Task: estimate the LDA result for InKCs₂Br₄ [P2/m].
Answer: unit cell volume 301.2 Å³ and number of atoms in the cell 8